Computed values

Calculations on Ac2CaO4 (I4/mmm) with r2SCAN meta-GGA yield a volume of the unit cell of 239.3 Å³ and a number of atoms in the cell of 14.
Calculations on Al3Rh2Ti (Pm) with HSE06 hybrid DFT yield a volume of the conventional unit cell of 86.97 Å³ and a number of atoms in the cell of 6.
With r2SCAN+rVV10, we obtain for Na2CsF3 (Immm) a unit-cell volume (Z = 2) of 202.9 Å³ and a volume per atom of 16.91 Å³.
With r2SCAN meta-GGA, we obtain for SrNaS (P4/nmm) a volume of the conventional unit cell (6 atoms) of 190.1 Å³.
Calculations on InSc3N4 (R-3m) with DFT (PBEsol) yield a unit cell volume (hexagonal axes) of 275.6 Å³ and a number of formula units Z of 3.
Calculations on NiBaC (P21/m) with r2SCAN meta-GGA yield a unit cell volume of 289.7 Å³ and a number of atoms in the cell of 12.
Calculations on VRbCs2OF5 (I4mm) with r2SCAN+U yield a cell volume V (20 atoms) of 387.6 Å³.
With DFT (PBEsol), we obtain for Pb5Pd6Ba3 (Immm) a conventional cell volume of 680.4 Å³ and a number of atoms in the cell of 28.